With r2SCAN, by a search for non-collinear orders, we obtain for Zr2Fe3Al in No. 194 a total magnetization from a noncollinear calculation of 0.00 μB per formula unit.
With r2SCAN+rVV10, by a search for non-collinear orders, we obtain for Bi4Fe2O9 in No. 5 a total magnetization from a noncollinear calculation of 0.00 μB per formula unit.
Calculations on K2NaFe3O6 in No. 36 with r2SCAN+U, by a search for non-collinear orders yield a total magnetization from a noncollinear calculation of 0.00 μB per formula unit.